Task: estimate the r²SCAN+rVV10 result for TlCsBr2 (R-3m, rhombohedral).
Answer: electron mass (in the ab plane) 0.41 m_e and electron mass (along c) 0.71 m_e

Q: What does HSE06 give for C16H15N3O3S (P-1, triclinic)?
A: The calculated band gap is 2.71 eV.

Q: What does r2SCAN give for Pd4Zr2HfSb4 (I-42m, tetragonal) (at T = 600 K)?
A: The lattice thermal conductivity (a) is 3.5 W/(m K), the lattice thermal conductivity (b) is 3.5 W/(m K) and the lattice thermal conductivity (c) is 3.6 W/(m K).

Task: estimate the r²SCAN + SOC result for holes in K5CuSb2 (R-3m) (remark: The undoped crystal's own electrons and holes change the coefficient by 10 μV/K or more up to 10¹⁸ per cm³ at 900 K, and the second set's often at heavier doping and lower temperature too. Those values hang on the gap, and on giving electrons and holes the same relaxation time. r2SCAN usually makes a gap too narrow. HSE06 gives these bands a gap of 1.34 eV).
Answer: highest power factor over relaxation time (300 K) 6.4 ×10¹⁰ W/(m K² s), highest power factor over relaxation time (600 K) 13 ×10¹⁰ W/(m K² s) and highest power factor over relaxation time (900 K) 15 ×10¹⁰ W/(m K² s)

Q: What does r2SCAN give for Pt2GdGe2 (P4/nmm, tetragonal)?
A: The mean Bader basin volume (Gd) is 17.6 Å³, the mean Bader basin volume (Pt) is 22.6 Å³ and the mean Bader basin volume (Ge) is 15.1 Å³.

Task: estimate the PBEsol result for Sn5AuSb4 (I4/mmm, tetragonal).
Answer: volume 27.0 Å³/atom

Task: estimate the r2SCAN result for SiO2 (P213).
Answer: electron density of states mass 0.55 m_e, effective density of conduction states at 300 K 1e+19 per cm³, distance to the next conduction band 2.66 eV, hole mass 3.5 m_e, hole density of states mass 16 m_e and effective density of valence states at 300 K 1.6e+21 per cm³

Q: What does r2SCAN give for Ga4AuIr3La2 (P-4m2, tetragonal)?
A: The electrons per atom (filled shells, Au 5d) is 9.5, the band centre from the Fermi level (filled shells, Au 5d) is -5.52 eV, the electrons per atom (filled shells, Ga 4s) is 1.2, the band centre from the Fermi level (filled shells, Ga 4s) is -7.01 eV, the electrons per atom (filled shells, Ga 4p) is 2.1 and the band centre from the Fermi level (filled shells, Ga 4p) is -3.43 eV.

Task: estimate the r2SCAN result for ordered LiMg0.25Cd0.75 (P-4m2, tetragonal).
Answer: permittivity at 633 nm (ε1) -10 and permittivity at 633 nm (ε2) 2.3

Q: What does PBEsol+DMFT at 600 K with a fixed double counting, paramagnetic give for TiRbTe2 (C2/c, monoclinic)?
A: The paramagnet's gap by DMFT is 0.0 eV, the largest instantaneous local moment along one axis by DMFT is 1.69 μB and the paramagnet's largest lasting local moment along one axis by DMFT is 0.81 μB.

Task: estimate the r2SCAN result for Al2GaAg2 (R-3m, rhombohedral).
Answer: bulk modulus 93 GPa

Q: What does MS0 give for GeS2 (I-42d, tetragonal) ((100) in-plane biaxial strain of +2%, no out-of-plane cell relaxation) (remark: doubtful)?
A: The electron effective mass is 0.97 m_e.